Simulation summary

Cd2Cl6KTl (C2/c, no. 15); r²SCAN+rVV10; energy above hull 82 meV/atom; cohesive energy 2.90 eV/atom; density 4.09 g/cm³; formation energy with spin-orbit coupling -1.498 eV/atom
HfSeTe (P3m1, no. 156); rVV10; lowest optical phonon at the zone centre (negative if imaginary) 79.96 cm⁻¹
CoFePd4 (P4/mmm, no. 123); r²SCAN; log moment slope with log volume 0.08; hydrostatic bulk modulus 174 GPa
Hf3Co8Pd (R3m); r²SCAN; resistivity times mean free path along worst axis 23.9 ×10⁻¹⁶ Ω m²; spin polarisation of current 68 %